Calculations on interstitial H in MgAs2 (space group I4122) (in the growth that favours it most) with r²SCAN with HSE06 band edges yield a formation energy with Fermi level in mid gap of 1.41 eV.

Calculations on Y-site Mn in Gd2S3-type Y2O3 (space group Pnma, No. 62) (on the 4c site with fractional coordinates (0.26, 0.25, 0.95)) with r²SCAN with HSE06 band edges (remark: further charges may be stable) yield an emission width at 300 K (hole capture at charge -1) of 0.64 eV.

Calculations on perovskite HoCoO3 with PBE0 (remark: 4f levels left out) yield a calculated least direct gap of 4.02 eV.

Calculations on Ca2Sn2As3 (space group C2/m, No. 12) with r²SCAN+rVV10 yield a daylight through a 10 nm film of 39 %, a width of hyperbolic range of 0.31 eV and a mean interband ε2 from 800 to 2500 nm of 4.4.

With r²SCAN, we obtain for GeNb2O6 (space group R3, No. 146) (remark: without LO-TO splitting) a highest zone-center phonon frequency of 959 cm-1.

With r²SCAN+U+rVV10, we obtain for Rb2VI4Br2 (space group C2/m, No. 12) an electron density of states mass of 6.0 m_e, an effective density of conduction states at 300 K of 3.7e+20 per cm³, a distance to the next conduction band of its spin of 0.00 eV, a distance to the conduction bottom of the other spin of 1.13 eV, a hole mass of 1.1 m_e and a hole density of states mass of 1.8 m_e.

With r²SCAN, we obtain for neutral antisite Ga on the Sb sublattice (Ga_Sb) (site 2 of 3) in In3Ga3PSb5 (space group Pmm2, No. 25) (pure-element reservoirs, 24-atom supercell) a formation energy of 1.40 eV.

With r²SCAN with spin–orbit coupling, we obtain for holes in Cs2UO4 (space group I4/mmm) a Seebeck coefficient at 600 K (doping 1e+18 per cm³) of 646 μV/K, a Seebeck coefficient at 600 K (doping 1e+19 per cm³) of 448 μV/K, a Seebeck coefficient at 600 K (doping 1e+20 per cm³) of 257 μV/K and a Seebeck coefficient at 600 K (doping 1e+21 per cm³) of 111 μV/K.